| formula | symmetry | functional | volume of the unit cell (Z = 1) [Å³] | volume per atom [Å³] |
|---|---|---|---|---|
| FePtAl$_{2}$ | P4/mmm | mBEEF | 50.09 | 12.52 |